Calculated properties

DFT (LDA) gives CsO3Cl [Pmn2_1] a conventional cell volume (Z = 2) of 168.4 Å³. r2SCAN+rVV10 predicts that InSnCl3 [R3c] has a unit-cell volume (hexagonal axes, Z = 6) of 886.2 Å³ and a volume per atom of 29.54 Å³. SevenNet-l3i5 (machine-learned potential) gives nickel oxide [P6_3/mmc] a volume of the conventional unit cell (Z = 2) of 47.47 Å³ and a volume per atom of 11.87 Å³. PET-MAD-S 1.6 (machine-learned potential) gives In [P6/mmm] a cell volume (1 atom) of 26.33 Å³. DFT (LDA) gives In3PAs2 [I-4m2] a volume of the conventional unit cell of 320.4 Å³, a number of atoms in the cell of 12 and a volume per atom of 26.70 Å³. DFT (r2SCAN) gives BaGa2Se4 [Cccm] a unit cell volume of 823.8 Å³ and a number of formula units Z of 4. DFT-PBE gives Ag7AuZn8 [Pm-3m] a unit cell volume (Z = 1) of 258.2 Å³ and a volume per atom of 16.14 Å³. DFT-PBEsol gives SnAu2Sb [Pm] a unit cell volume of 86.85 Å³ and a number of atoms in the cell of 4. hybrid DFT (HSE06) predicts that VCrB [Ima2] has a unit cell volume (Z = 4) of 115.8 Å³ and a volume per atom of 9.651 Å³. DFT (r2SCAN) gives Ca2HfNbAs4 [P2/m] a unit cell volume (Z = 1) of 175.7 Å³ and a volume per atom of 21.96 Å³. HSE12 predicts that Zr3Pd4Si4 [Immm] has a cell volume V of 351.3 Å³ and a number of formula units Z of 2. DFT (r2SCAN) gives SrNpN2 [R-3m] a conventional cell volume (hexagonal axes, 12 atoms) of 198.5 Å³. DFT-PBEsol predicts that BeCd4SSe4 [Imm2] has a conventional cell volume of 497.3 Å³ and a number of formula units Z of 2. DFT (r2SCAN) predicts that TiGeRuO6 [P2_1/c] has a volume of the conventional unit cell of 722.9 Å³ and a number of formula units Z of 8. PBEsol+D3(BJ)-ATM predicts that MoRh4 [I4/mmm] has a unit cell volume (Z = 2) of 135.8 Å³. DFT (r2SCAN) predicts that distrontium germanide [Fm-3m] has a unit cell volume of 447.0 Å³ and a number of formula units Z of 4.